Calculated properties

Formula & Symmetry & System & Method & Remark & Result \\
\hline
Co1 F4 Li1 & P2_1/c & for T = 300 K & r²SCAN+U & - & lattice thermal conductivity 3.5 W/(m K); lattice thermal conductivity κ_pure of isotopically pure material 3.5 W/(m K); lattice thermal conductivity including grain-boundary scattering (100 nm grains) 3.2 W/(m K); lattice heat diffusivity 1.1 mm²/s; isochoric heat capacity Cv 3.21 MJ/(m³ K); heat-capacity-weighted phonon–phonon linewidth in per cent of frequency 5.2 \\
Sr5As3F & I4/mcm & - & r²SCAN+rVV10 & without LO-TO splitting & highest phonon wavenumber at q = 0 (without LO–TO splitting) 311 cm^-1 \\
Ag2 Nb1 S4 V1 & P-6m2 & - & DFT-r2SCAN & - & plasma energy ħω_p 0.70 eV; r.m.s. Fermi speed 2.28 ×10⁵ m/s; ρ·λ 242 ×10⁻¹⁶ Ω m²; minimum plasma frequency 0.67 eV; maximum Drude plasma frequency 0.71 eV; ρλ product along the best axis 221 ×10⁻¹⁶ Ω m² \\
bismuthinite (Bi2S3) & Pnma & Bi on S's site, site 4c at 0.21 0.25 0.31, in the growth that favours it most & r²SCAN+rVV10 with HSE06 band edges & further charges may be stable & charge-state +3 formation energy (E_F at the VB maximum) -2.21 eV; charge-state +2 formation energy (E_F at the VB maximum) -1.01 eV; charge-state +1 formation energy (E_F at the VB maximum) -0.03 eV; charge-state 0 formation energy (E_F at the VB maximum) 1.40 eV; charge-state -1 formation energy (E_F at the VB maximum) 2.58 eV \\